formula; symmetry; method; atomic volume [Å^3/atom]
Pt2GeSi; P4mm; PBEsol; 15.1